* Y3AlO6 (space group R-3, No. 148), holes: HSE06 with spin–orbit coupling largest ratio of power factor to scattering time at 300 K 17 ×10¹⁰ W/(m K² s), largest ratio of power factor to scattering time at 600 K 25 ×10¹⁰ W/(m K² s), largest ratio of power factor to scattering time at 900 K 29 ×10¹⁰ W/(m K² s)
* Ba2FePtO6 (space group R-3m, No. 166): r²SCAN+U shear elastic modulus 49.0 GPa, Young's modulus of elasticity 130 GPa, Poisson ratio 0.33, mass per unit volume 7.52 g cm⁻³, inverse volume compressibility 128 GPa, elastic anisotropy (universal index) 0.80
* V6RuCo (space group Pm-3, No. 200), uniaxial strain ε = +1% along [001]: MS1 N(E) within ~0.2 eV of E_F 0.746 states/eV per atom
* Sr2Pd4Zn3Sn (space group P-4m2, No. 115): r²SCAN product of resistivity and electron mean free path along the least favourable axis 25.1 ×10⁻¹⁶ Ω m²
* TaCo2B2 (space group I4/mmm, No. 139): HSE03 min. optical phonon freq. at Γ (imag. as negative) 151.0 1/cm
* CaAg2Au8 (space group C2/m, No. 12): r²SCAN free-carrier plasma energy without interband screening 5.92 eV, smallest principal value of unscreened ħω_p 5.47 eV, quasi-static Q_LSPR (−ε_1/ε_2) at 633 nm 1.7, solar absorptance α_s (opaque) 26 %, visible light transmittance of a 10 nm film 45 %, hyperbolic bandwidth 0.00 eV
* double perovskite La2NiPtO6: r²SCAN+U and HSE06 ε(0) 18.1
* Pb2SrCaS4 (space group P2/m, No. 10): HSE06 mean bond length between the S site and its 6 nearest neighbours 2.968 Å
* InAsSe3 (space group C2/m, No. 12), electrons as charge carriers: HSE06 with spin–orbit coupling largest ratio of power factor to scattering time at 300 K 6.6 ×10¹⁰ W/(m K² s), largest ratio of power factor to scattering time at 600 K 18 ×10¹⁰ W/(m K² s), largest ratio of power factor to scattering time at 900 K 30 ×10¹⁰ W/(m K² s)
* CaRuNiO6 (space group P312, No. 149), constrained to the BaRuNiO6 lattice: PBEsol (remark: without LO-TO splitting) ω_max(Γ) 640 1/cm
* Y2Rh3Ir2B4 (space group Fmmm): r²SCAN principal EFG component V_zz at the Y site -6.80 ×10²¹ V/m², Y quadrupolar asymmetry parameter η_Q 0.85, principal EFG component V_zz at the B site 0.68 ×10²¹ V/m², B quadrupolar asymmetry parameter η_Q 0.70, magnitude of e²qQ/h at the B site 0.665 MHz, highest NQR transition frequency for B 0.358 MHz
* GeO (space group Pbcm): r²SCAN+rVV10 rate of change of the band gap with pressure -49.0 meV/GPa, computed volume deformation potential of the band gap a_V 1.27 eV, computed derivative of the smallest direct gap with respect to ln V 0.80 eV, inverse volume compressibility 25.9 GPa
* K2TlBi2F10 (space group P4/mbm), (001) surface: r²SCAN surface energy σ 0.15 J/m^2
* polar orthorhombic hafnia (space group Pca21, No. 29), substitutional boron impurity at the hafnium site (B_Hf): r²SCAN with HSE06 band edges unpaired-spin count for q = +3 0.00, unpaired-spin count for q = +2 1, unpaired-spin count for q = +1 0.00, unpaired-spin count for q = 0 1, unpaired-spin count for q = -1 0.00
* C22H22MnN8O6S2 (space group P-1): r²SCAN+rVV10 μ_0M_s 0.092 T
* K2Mg2SbP (space group P4mm), 1 + 1 superlattice: PBEsol (remark: doubtful) average high-frequency dielectric constant 7.077, average lattice thermal conductivity at 300 K 2.421 W/mK, κ_L perpendicular to c at 300 K 3.035 W/mK, c-axis lattice thermal conductivity at 300 K 1.193 W/mK, average lattice thermal conductivity of the isotopically pure crystal at 300 K 2.449 W/mK, directionally averaged long-wavelength refractive index 2.660